DFT results

formula	symmetry	theory	magnetic moment [μB per formula unit]
LaFeCrO6	P312	r2SCAN meta-GGA	1.00
LuAlO<sub>3</sub> perovskite	-	r2SCAN+D3	0.00